- Zr(CO3)2 (zirconium(IV) carbonate) (space group Amm2): r2SCAN+rVV10 volume of the conventional unit cell 244.8 Å³, number of atoms in the cell 18
- NO5V (space group P4/n): PBE+U volume of the conventional unit cell (14 atoms) 185.4 Å³
- AlAs3GaIn (space group P3m1): GFN1-xTB (tight binding) volume of the conventional unit cell 143.0 Å³, number of formula units Z 1, volume per atom 23.84 Å³
- ScAlO3 (scandium aluminate) (space group P4/mbm): PW91 volume of the conventional unit cell (Z = 2) 96.13 Å³, volume per atom 9.613 Å³
- CSi3 (space group P3m1): PET-OMAD-S (machine-learned potential) volume of the conventional unit cell (4 atoms) 57.98 Å³
- AgZn4 (space group Immm): DFT-PBEsol volume of the conventional unit cell 146.0 Å³, number of formula units Z 2
- CdCu2O4Sn (space group C2/m): SevenNet-0+D3(BJ) (machine-learned potential) volume of the conventional unit cell (16 atoms) 226.2 Å³
- O8W3 (space group Cmmm): AM05 volume of the conventional unit cell (Z = 2) 251.1 Å³
- LaNi2Zn3 (space group P6/mmm): DFT-r2SCAN volume of the conventional unit cell 96.78 Å³, number of formula units Z 1, volume per atom 16.13 Å³
- Ba3Bi2Lu2O12Sr (space group P-4m2): DFT-r2SCAN volume of the conventional unit cell 307.4 Å³, number of formula units Z 1, volume per atom 15.37 Å³
- Mn3FeNi4 (space group I4/mmm): SevenNet-0 (machine-learned potential) (remark: doubtful: it relaxed to a cell whose proportions differ from the given one's by over 8%) volume of the conventional unit cell 195.3 Å³, number of formula units Z 2, volume per atom 12.20 Å³
- AlAuGa (space group P4mm): DFT-PBEsol volume of the conventional unit cell 53.73 Å³, number of atoms in the cell 3, volume per atom 17.91 Å³
- BiHfMg (space group P4/nmm): DFT-r2SCAN volume of the conventional unit cell (Z = 2) 143.3 Å³
- Cl6LiTl2Y (space group Fm-3m): DFT-r2SCAN volume of the conventional unit cell (Z = 4) 1080 Å³, volume per atom 27.00 Å³
- AgAl4Sc5 (space group P4/mmm): DFT-r2SCAN volume of the conventional unit cell 193.8 Å³, number of atoms in the cell 10
- Cr2CuV (space group Cmme): DFT-r2SCAN volume of the conventional unit cell 1014 Å³, number of formula units Z 20
- BaFe2Al9 (space group P6/mmm): DFT-r2SCAN volume of the conventional unit cell 217.0 Å³, number of formula units Z 1
- Al2CoMn (space group P4/mmm): DFT-r2SCAN volume of the conventional unit cell (4 atoms) 49.60 Å³
- HfTi2C3 (space group I4/mmm): DFT-r2SCAN volume of the conventional unit cell 132.2 Å³, number of formula units Z 2
- CsLiHgTe2 (space group I-4m2): LC-ωPBE volume of the conventional unit cell (Z = 2) 329.1 Å³
- 4H-silver: SevenNet-l3i5 (machine-learned potential) volume of the conventional unit cell (4 atoms) 72.25 Å³
- SbZn5 (space group R32): PET-OMat-S (machine-learned potential) volume of the conventional unit cell (hexagonal axes) 352.4 Å³, number of formula units Z 3, volume per atom 19.58 Å³
- La2SiO5 (lanthanum oxyorthosilicate) (space group I41/amd): PET-MAD-S 1.6 (machine-learned potential) volume of the conventional unit cell 546.5 Å³, number of formula units Z 4
- Ag2MgTi2 (space group I4/mmm): DFT-r2SCAN volume of the conventional unit cell (Z = 2) 174.4 Å³
- GaSb2Sm (space group C2221): DFT-r2SCAN volume of the conventional unit cell (16 atoms) 419.4 Å³
- GaMn2V (space group P4/mmm): DFT-r2SCAN volume of the conventional unit cell 55.44 Å³, number of atoms in the cell 4
- Bi2SSc6Se11 (space group Pm): DFT-PBEsol volume of the conventional unit cell 461.4 Å³, number of formula units Z 1, volume per atom 23.07 Å³
- Ni3Ru7 (space group P-6m2): DFT-PBEsol volume of the conventional unit cell (Z = 1) 126.1 Å³, volume per atom 12.61 Å³
- Ba2Cu3S5 (space group Cmmm): MACE-MPA-0 (machine-learned potential) volume of the conventional unit cell (20 atoms) 487.4 Å³, volume per atom 24.37 Å³
- AgSc4Zr (space group P4/mmm): DFT-PBEsol volume of the conventional unit cell (Z = 1) 132.1 Å³, volume per atom 22.01 Å³
- La8P4SSe2 (space group C2/m): DFT-PBEsol volume of the conventional unit cell 839.7 Å³, number of formula units Z 2, volume per atom 27.99 Å³
- As3PSi2Zn2 (space group C2): r2SCAN+rVV10 volume of the conventional unit cell 329.4 Å³, number of formula units Z 2